DFT results

Within r2SCAN shifted to the HSE06 gap, LiSiON [No. 29] is found to have a zero-frequency electronic refractive index of 1.76, an electronic dielectric constant of 3.11, a real part of the complex refractive index at 589 nm of 1.78, a Δn (long-wavelength limit) of 0.045, an optical anisotropy Δn (589 nm) of 0.048 and a V$_{d}$ of 62.
SrCuO$_{2}$ [No. 65] was studied in HSE12, where its mean atomic volume equals 13.1 Å³ per atom.
CrCo$_{2}$Os [No. 63] was studied in DFT-r2SCAN, where its on-site magnetic moment m_Cr equals -2.41 μ_B, its on-site magnetic moment m_Co equals 1.43 μ_B and its on-site magnetic moment m_Os equals 0.68 μ_B.
Within r2SCAN+D3(BJ), Pt$_{3}$TeS$_{2}$Se$_{3}$ [No. 8] (-3% uniaxial deformation along [010]) is found to have a lowest zone-center optical phonon frequency (negative if imaginary) of 66.50 cm^-1.
Te5Se [P2/c] was studied in DFT-r2SCAN, where its formation energy per atom equals 0.03 eV/atom.
Within r2SCAN+rVV10, YB$_{4}$(001)/Y$_{2}$Ti$_{2}$O$_{7}$(100) (remark: this method failed a lab check: work of separation) is found to have a work of separation W$_{sep}$ of 2.40 J m⁻².
Within the study of a defect (r2SCAN, against HSE06's band edges), C$_\text{i}$ in PdGe$_{64}$ [No. 166] is found to have a ΔE$_{f}$ of the defect at midgap under optimal growth conditions for its formation of 3.86 eV and an energy to form the interstitial from its elemental reservoir at a mid-gap Fermi level of 3.86 eV.
NaCl-type erbium monoantimonide was studied in r2SCAN+rVV10, where its average Bader volume per Er atom equals 17.2 Å³ and its average Bader volume per Sb atom equals 39.7 Å³.
Within r2SCAN+SOC, Co2Pd6Cu [Fmmm] is found to have a Co orbital moment for magnetization along the b axis of 0.091 μ_B, a Cu orbital moment for magnetization along the b axis of 0.003 μ_B, an orbital contribution to the Co magnetic moment with spins oriented along the c axis of 0.079 μ_B and an orbital contribution to the Cu magnetic moment with spins oriented along the c axis of 0.006 μ_B.
Within DFT-PBEsol, EuIn2 [Imma] (on the lattice of EuCd2) is found to have a K$_{0}$ of 58 GPa.
Within DFT-r2SCAN, SrRuO3 [P21/m] (at 300 K) is found to have a lattice thermal conductivity κ$_{L}$ in the a direction of 4.6 W/m·K, a κ$_{ph}$ ∥ b of 15 W/m·K and a κ$_{lat}$ (c axis) of 5.8 W/m·K. Experiment gives SrRuO3 (perovskite, Pnma) a thermal conductivity of 5.97 W/(m K).
Ta$_{3}$Cr$_{3}$N [No. 227] was studied in DFT-r2SCAN, where its ω$_{max}$ equals 597 cm^-1, its centroid of the phonon DOS equals 246 cm^-1, its Debye temperature from the mean phonon frequency equals 471 K, its width of the widest forbidden frequency range between phonon bands equals 189 cm^-1, its phonon zero-point energy E$_{ZP}$ equals 45.7 meV/atom and its constant-volume specific heat capacity at 298 K equals 0.213 kJ/(kg K).
BiMnPtO$_{5}$ [No. 55] (temperature: 300) was studied in Boltzmann equation in r2SCAN, where its average phonon linewidth-to-frequency ratio at 300 K from the Boltzmann transport equation with r2SCAN equals 1.89 % and its ratio of coherence conductivity κ$_{c}$ to total lattice thermal conductivity κ$_{L}$ at 300 K (BTE with the r2SCAN functional) equals 10.62 %.
Within DFT-HSE06, a (110)-oriented Ru$_{2}$AlSi surface [No. 123] (8.3 Å thick film) (remark: doubtful) is found to have a density of states within about 0.2 eV of the Fermi energy of 0.247 states/eV per atom.
P-type transport in bismuth disulfide (BiS$_{2}$) [No. 12] was studied in HSE06+SOC, where its Seebeck coefficient at 600 K and a carrier concentration of 1e+18 cm⁻³ equals 750 μV K⁻¹, its Seebeck coefficient at 600 K and a carrier concentration of 1e+19 cm⁻³ equals 551 μV K⁻¹, its Seebeck coefficient at 600 K and a carrier concentration of 1e+20 cm⁻³ equals 354 μV K⁻¹ and its Seebeck coefficient at 600 K and a carrier concentration of 1e+21 cm⁻³ equals 164 μV K⁻¹.
N$_\text{O}$ in SrVO$_{2}$(SeO$_{3}$)F [No. 61] (Wyckoff 8c, x = 0.23, y = 0.04, z = 0.06) was studied in r2SCAN with HSE06 band edges (remark: further charges may be stable), where its zero-phonon line for electron capture in charge state 0 equals 2.32 eV, its Franck-Condon shift d$_{FC}$ for capture of an electron by a center of charge 0 equals 1.07 eV, its mean phonon energy ħω for electron capture at q = 0 equals 54 meV, its lower bound on the electron–phonon coupling strength (Huang–Rhys S) for electron capture at defect charge 0 equals 19.7, its classical barrier for electron capture by multiphonon emission at a center of charge 0 equals 0.36 eV and its E$_{em}$ (radiative e⁻ capture, initial charge 0) equals 1.25 eV.